Simulation summary

* C22H28N2O4 (P-1): r2SCAN+rVV10 hole effective mass at 6° from the normal to the ac plane 3.5 mₑ, effective hole mass 12° away from the [101] direction 13 mₑ, effective hole mass 14° away from the [10−1] direction 19 mₑ
* neodymium oxytelluride (Nd2O2Te) (I4/mmm): r2SCAN basal-plane hole effective mass 0.37 mₑ, hole effective mass along the c axis 2.8 mₑ
* PtAgSbS3 (P212121): r2SCAN hole effective mass along b 0.70 mₑ, hole effective mass along the c axis 1.0 mₑ, a-axis hole effective mass 4.0 mₑ
* CsRbB2Cl8 (P-3): r2SCAN+rVV10 basal-plane hole effective mass 6.8 mₑ, hole effective mass along the c axis 33 mₑ
* Cu3Y7Te12 (P1): r2SCAN+rVV10 m_h at 4° to [001] 0.44 mₑ, effective mass of holes at 17° to the b-axis 0.55 mₑ, effective mass of holes at 17° to the bc-plane normal 0.56 mₑ
* AlGaS3 (Cmc21): r2SCAN+rVV10 hole effective mass along b 0.62 mₑ, a-axis hole effective mass 2.1 mₑ, hole effective mass along the c axis 2.6 mₑ
* C4H6N2O3 (P212121): r2SCAN+rVV10 hole effective mass along the c axis 3.8 mₑ, a-axis hole effective mass 18 mₑ, hole effective mass along b 22 mₑ
* monoclinic CsSnCl3 (P21/c): r2SCAN+rVV10 a-axis hole effective mass 0.42 mₑ, hole effective mass along b 5.8 mₑ, hole effective mass perpendicular to the ab plane 8.8 mₑ
* Pa2CaBa3N6 (C2/m): r2SCAN m_h* (3° from a) 0.44 mₑ, hole effective mass along b 4.4 mₑ, hole effective mass at 3° from the c* axis 6.6 mₑ
* VSc3Na4Se8 (R-3m): r2SCAN basal-plane hole effective mass 0.78 mₑ, hole effective mass along the c axis 10 mₑ
* struvite-type RbMgPO4·6H2O: r2SCAN+rVV10 hole effective mass along b 9.0 mₑ, hole effective mass along the c axis 42 mₑ
* PuO2H (P21/m): r2SCAN hole effective mass along b 10 mₑ, effective mass of holes at 14° to the bc-plane normal 48 mₑ
* IrTlIO6 (P312): r2SCAN basal-plane hole effective mass 2.4 mₑ
* AuAg5F4 (Cm): r2SCAN m_h* (2° from a) 1.4 mₑ, hole effective mass along b 22 mₑ, hole effective mass at 2° from the c* axis 22 mₑ
* Ag2SrGeSe2S2 (C2): r2SCAN effective mass of holes at 10° to the bc-plane normal 0.84 mₑ, hole effective mass perpendicular to that direction 0.33 mₑ
* NaPrSe2O8 (P-1): r2SCAN effective hole mass 20° away from the [11−1] direction 3.6 mₑ, effective hole mass 12° away from the [011] direction 5.0 mₑ, m_h* (20° from a) 25 mₑ
* Ga2Ag2SeS3 (C2): r2SCAN effective mass of holes at 29° to the bc-plane normal 0.48 mₑ, hole effective mass along b 1.2 mₑ, m_h at 29° to [001] 1.6 mₑ
* BaSiP2 (I-42d): r2SCAN+rVV10 basal-plane hole effective mass 0.95 mₑ, hole effective mass along the c axis 0.36 mₑ
* CrBeCsS3 (Cmcm): r2SCAN a-axis hole effective mass 0.80 mₑ, hole effective mass along the c axis 2.8 mₑ, hole effective mass along b 14 mₑ
* Tl2KSbBr6 (R3): r2SCAN+rVV10 basal-plane hole effective mass 4.0 mₑ, hole effective mass along the c axis 8.5 mₑ
* C32H22Cd2N6O14 (P-1): r2SCAN+rVV10 effective mass of holes at 2° to the b-axis 6.0 mₑ, effective mass of holes at 10° to the bc-plane normal 27 mₑ
* Zn3Rb2SiP4 (C222): r2SCAN hole effective mass along the c axis 0.51 mₑ, a-axis hole effective mass 0.55 mₑ, hole effective mass along b 10 mₑ
* C22H28Ag2N4O10S2 (P-1): r2SCAN+rVV10 effective hole mass 8° away from the [10−1] direction 12 mₑ
* Lu2Br3 (C2/m): r2SCAN+rVV10 effective hole mass 21° away from the [101] direction 2.0 mₑ, hole effective mass along b 6.5 mₑ, effective hole mass 9° away from the [10−1] direction 19 mₑ